Computed values

| Crystal | Space group | lab value | Method | Result |
|---|---|---|---|---|
| CaLa2YSe4 | P2/m | - | r2SCAN+rVV10 | distance to the convex hull 27 meV per atom; cohesive energy 5.44 eV/atom; electronic DOS g(EF) 0.46 per eV per atom; unenhanced Sommerfeld coefficient γ 8.72 mJ/(mol K²); density ρ 5.72 g cm⁻³ |
| Cr3Te4 | C2/m | - | r2SCAN+rVV10 | distance to the convex hull 0.0 meV per atom; cohesive energy 3.49 eV/atom; electronic DOS g(EF) 0.31 per eV per atom; unenhanced Sommerfeld coefficient γ 5.18 mJ/(mol K²); density ρ 6.44 g cm⁻³; E_form (SOC) -0.450 eV/atom |
| Sc4TiCo5 | P4/mmm | - | DFT (r2SCAN) | distance to the convex hull 6 meV per atom; cohesive energy 4.76 eV/atom; electronic DOS g(EF) 0.35 per eV per atom; unenhanced Sommerfeld coefficient γ 8.3 mJ/(mol K²); density ρ 5.78 g cm⁻³ |
| La3Au4In4 | Immm | - | DFT (r2SCAN) | distance to the convex hull 32 meV per atom; cohesive energy 3.95 eV/atom; electronic DOS g(EF) 0.66 per eV per atom; unenhanced Sommerfeld coefficient γ 17.2 mJ/(mol K²); density ρ 10.17 g cm⁻³; E_form (SOC) -0.787 eV/atom |
| Ti2VB2 | Immm | - | DFT (r2SCAN) | distance to the convex hull 99 meV per atom; cohesive energy 5.93 eV/atom; electronic DOS g(EF) 0.58 per eV per atom; unenhanced Sommerfeld coefficient γ 6.80 mJ/(mol K²); density ρ 4.96 g cm⁻³ |
| Nb6Cr5Mn | Immm | - | DFT (r2SCAN) | distance to the convex hull 147 meV per atom; cohesive energy 4.80 eV/atom; electronic DOS g(EF) 0.82 per eV per atom; unenhanced Sommerfeld coefficient γ 23.2 mJ/(mol K²); density ρ 8.15 g cm⁻³ |
| Mo2C | R-3m | Mo2C (hexagonal close-packed L'3, P63/mmc): density = 9.18 g/cm³ (293 K, experimental); Mo2C (α-Mo2C, orthorhombic, carbon ordered, Pbcn): Sommerfeld coefficient = 6.81 mJ/(mol K²); Mo2C (β, hexagonal, P63/mmc): cohesive energy = 7.18 eV per atom (atomization energy from thermochemical data at 298 K) | DFT (r2SCAN) | distance to the convex hull 69 meV per atom; cohesive energy 6.35 eV/atom; electronic DOS g(EF) 0.49 per eV per atom; unenhanced Sommerfeld coefficient γ 3.48 mJ/(mol K²); density ρ 9.13 g cm⁻³ |
| CaPd2Si2 | P4/nmm | - | DFT (r2SCAN) | distance to the convex hull 50 meV per atom; cohesive energy 4.69 eV/atom; electronic DOS g(EF) 0.42 per eV per atom; unenhanced Sommerfeld coefficient γ 4.90 mJ/(mol K²); density ρ 5.88 g cm⁻³ |